Calculations on FeB2 in Pnma with PBEsol yield a volume of the conventional unit cell (12 atoms) of 84.36 Å³.